Simulation summary

vdW-DF3-opt1 gives AlIn2P2As in Cm a theoretical band gap of 0.66 eV.

MS2 predicts that SnAg2BaS4 in I222 has a theoretical band gap of 0.65 eV. In experiments on SnAg2BaS4 (I222), the band gap is 1.88 eV (orthorhombic, single crystal).